[r2SCAN+rVV10] C₁₀H₂₂Cl₄N₂Pt in P2₁/c: average QTAIM atomic volume of N = 10.4 Å^3, average QTAIM atomic volume of H = 5.5 Å^3, average QTAIM atomic volume of Pt = 21.2 Å^3, average QTAIM atomic volume of C = 7.7 Å^3, average QTAIM atomic volume of Cl = 30.1 Å^3
[r2SCAN+U] Y₃Fe₂Al₃O₁₂ in Ia3̄d: magnetization M = 0.0 Bohr magnetons per atom